1. MoN2Ni (P6_3/mmc): r2SCAN, harmonic r²SCAN minimum phonon frequency (negative if imaginary, otherwise set to 0) 0 1/cm, maximum phonon wavenumber at the r2SCAN level 682 1/cm, r²SCAN mean phonon frequency 397 1/cm, band-edge frequency ratio f_upper/f_lower of the first phononic bandgap calculated with r2SCAN (1 if no gap exists) 1.34, vibrational zero-point energy at the r²SCAN level 73.9 meV atom⁻¹, r2SCAN vibrational entropy at 298 K 63.6 J/(mol K)
2. C4Mn4Y (I4/m): r2SCAN, harmonic r²SCAN minimum phonon frequency (negative if imaginary, otherwise set to 0) 0 1/cm, maximum phonon wavenumber at the r2SCAN level 751 1/cm, r²SCAN mean phonon frequency 373 1/cm, band-edge frequency ratio f_upper/f_lower of the first phononic bandgap calculated with r2SCAN (1 if no gap exists) 1.17, vibrational zero-point energy at the r²SCAN level 69.4 meV atom⁻¹, r2SCAN vibrational entropy at 298 K 162.9 J/(mol K)